DFT results

Ag3Br [I4/mmm] by DFT-r2SCAN => reflectivity difference ΔR between polarisations at λ = 633 nm 25 points
Ba4LaO5 [I4] by r2SCAN+rVV10 => reflectivity difference ΔR between polarisations at λ = 633 nm 1 points
Cs2Au6Br [P-3], wavelength: 633, thickness: 10 by DFT-r2SCAN => reflectivity difference ΔR between polarisations at λ = 633 nm 38 points
Sc3O4 [Fd-3m] by DFT-r2SCAN => reflectivity difference ΔR between polarisations at λ = 633 nm 0 points, imaginary part of the interband dielectric function averaged over 800–2500 nm 4.4, average 700–1350 nm optical absorption per particle volume for a small spherical nanoparticle in water 38.5 μm² per μm³, average 400–700 nm optical absorption per particle volume for a small spherical nanoparticle in water 4.9 μm² per μm³
HgB4N4 [P-6m2] by DFT-r2SCAN => reflectivity difference ΔR between polarisations at λ = 633 nm 65 points
Nd2BiO2 [I4/mmm], wavelength: 633, thickness: 10 by DFT-PBEsol => reflectivity difference ΔR between polarisations at λ = 633 nm 6 points, average 400–700 nm optical absorption per particle volume for a small spherical nanoparticle in water 7.8 μm² per μm³, average 700–1350 nm optical absorption per particle volume for a small spherical nanoparticle in water 22.7 μm² per μm³, imaginary part of the interband dielectric function averaged over 800–2500 nm 2.0